Simulation summary

1. triclinic GaAsSSe$_3$ (P1): DFT-HSE06 unit-cell volume 165.6 Å³, number of atoms in the cell 6
2. orthorhombic Mg$_2$PbO$_3$ (Immm): MACE-MPA-0 (machine-learned potential) unit-cell volume 154.9 Å³, number of atoms in the cell 12, volume per atom 12.91 Å³
3. orthorhombic PdBi (Cmc2$_1$): DFT-PBE unit-cell volume 703.4 Å³, number of formula units Z 16, volume per atom 21.98 Å³
4. cubic InCo$_3$C (Pm$\bar{3}$m): HSE12s unit-cell volume (Z = 1) 52.64 Å³
5. tetragonal Co$_2$FeAl (P4/mmm): DFT-PBEsol unit-cell volume 44.45 Å³, number of formula units Z 1
6. orthorhombic GaAl$_3$Au$_2$Zr$_2$ (Fmmm): PET-MAD-S 1.6 (machine-learned potential) unit-cell volume (32 atoms) 551.2 Å³
7. orthorhombic copper gallium telluride (CuGaTe$_2$) (Pna2$_1$): DFT-r2SCAN unit-cell volume 437.3 Å³, number of atoms in the cell 16
8. rhombohedral InAuS$_2$ (R$\bar{3}$m): DFT-r2SCAN unit-cell volume (hexagonal axes) 286.2 Å³, number of atoms in the cell 12
9. monoclinic AlZn$_2$Cu$_7$La$_2$ (P2/m): DFT-r2SCAN unit-cell volume 195.8 Å³, number of formula units Z 1
10. gamma-GeTe (Pnma): DFT (LDA) (remark: doubtful) unit-cell volume 199.6 Å³, number of formula units Z 4
11. orthorhombic IrMn$_2$O$_6$ (Pnnm): r²SCAN+U unit-cell volume (18 atoms) 184.1 Å³, volume per atom 10.23 Å³
12. trigonal TaSnAsO$_6$ (P312): DFT-PBEsol unit-cell volume (9 atoms) 106.3 Å³, volume per atom 11.81 Å³
13. Fe5Co2Pt2Ni (P4/mmm): PET-OMat-S (machine-learned potential) unit-cell volume (10 atoms) 124.8 Å³, volume per atom 12.48 Å³
14. monoclinic Li$_2$SbO$_4$B (Cc): DFT-r2SCAN unit-cell volume (32 atoms) 446.4 Å³
15. orthorhombic BNI (Cmc2$_1$): rev-vdW-DF2 unit-cell volume 961.9 Å³, number of formula units Z 16
16. tetragonal Al$_3$Mo$_2$ (P4/m): LAK unit-cell volume 154.6 Å³, number of formula units Z 2